Simulation summary

compound, space group, method, result
KScZr2O6, Pmm2, r²SCAN, unit cell volume (Z = 1) 143.9 Å³
Sc6AlN7, C2/m, GGA-PBEsol, unit-cell volume 302.1 Å³; number of atoms in the cell 28
NbTaS3Se, P3m1, r2SCAN+rVV10, conventional cell volume (6 atoms) 120.5 Å³; volume per atom 20.08 Å³
Mg5Se2Te3, I-4m2, r²SCAN, unit cell volume 611.6 Å³; number of formula units Z 2